DFT results

scandium tungsten oxide Sc₂WO₆ [No. 162]; r2SCAN; net moment 0.00 μB per formula unit
CuFe4AlTe8 [P-42m]; PBEsol (remark: not the ground state); net moment 10.74 μB per formula unit
SmCo₄Cu intermetallic [No. 187]; r2SCAN (remark: 4f moments left out); net moment 5.86 μB per formula unit
germanium(II) telluride [No. 138]; r2SCAN; net moment 0.00 μB per formula unit
strontium cadmium oxide Sr₃CdO₄ [No. 221]; HSE06; net moment 0.00 μB per formula unit
cesium indium chromium iodide Cs₂InCrI₆ [No. 225]; r²SCAN+rVV10 (remark: not the ground state); net moment 3.0 μB per formula unit
scandium hafnium oxide Sc₂HfO₅ [No. 15]; r2SCAN; net moment 0.00 μB per formula unit
chromium ruthenium silicide CrRu₃Si₃ [No. 62]; r2SCAN; net moment 0.00 μB per formula unit
Hf6Ni7Ga8Al8 [Fm-3m]; PBE; net moment 0.00 μB per formula unit
SnIr2O7 [Cmc21]; r²SCAN+rVV10; net moment 0.01 μB per formula unit
Pd₅Cu₂Au₅ intermetallic [No. 12]; r2SCAN; net moment 0.00 μB per formula unit
cobalt palladium telluride Co₂PdTe₂ [No. 139]; r2SCAN (remark: the magnetic order is undecided); net moment 0.00 μB per formula unit
magnesium titanium oxide Mg₂₂Ti₆O₂₇ [No. 166]; r2SCAN; net moment 0.00 μB per formula unit
Cd₇ZnSe₈S₈ [No. 146]; r2SCAN; net moment 0.00 μB per formula unit
barium magnesium platinum silicide BaMgPtSi₂ [No. 129]; r2SCAN; net moment 0.00 μB per formula unit
WSeS [R3m]; vdW-DF3-opt2; net moment 0.00 μB per formula unit
(NH₄)₂(Br₂)Br₂ [No. 139]; r²SCAN+rVV10; net moment 0.00 μB per formula unit
CoCuBe₄ intermetallic [No. 216]; r2SCAN; net moment 0.00 μB per formula unit
potassium barium chromium chloride K₂BaCrCl₆ [No. 2]; r²SCAN+rVV10; net moment 0.00 μB per formula unit
potassium cadmium indium phosphide KCdInP₂ [No. 119]; r2SCAN; net moment 0.00 μB per formula unit
SrNb2O6 [Pnma]; r²SCANh; net moment 0.00 μB per formula unit
Mg₂Pt intermetallic [No. 164]; PBE; net moment 0.00 μB per formula unit
Ni₃Cu intermetallic [No. 12]; LAK; net moment 2.17 μB per formula unit
titanium vanadium oxide Ti₃VO₈ [No. 12]; PW91 (remark: another spin order may be lower); net moment 1.00 μB per formula unit
gillespite I (BaFeSi₄O₁₀); HSE06 (remark: in its own antiferromagnetic order); net moment 0.00 μB per formula unit
thallium iridium selenide TlIr₅Se₈ [No. 12]; r²SCAN+rVV10; net moment 0.00 μB per formula unit
cesium cobalt hydride CsCoH₈ [No. 119]; r2SCAN; net moment 0.00 μB per formula unit
Ba4La2SiTe5 [P-3m1]; r²SCAN+rVV10; net moment 0.00 μB per formula unit
Ba6IrIn [C2/m]; r²SCAN+rVV10; net moment 0.00 μB per formula unit
Cu2AuSn [Pmmn]; PBEsol; net moment 0.00 μB per formula unit
orthorhombic holmium ferrite; r²SCANh (remark: in its own antiferromagnetic order; 4f moments left out); net moment 0.00 μB per formula unit
Cu₂SBr [No. 122]; HSE06+D3; net moment 0.99 μB per formula unit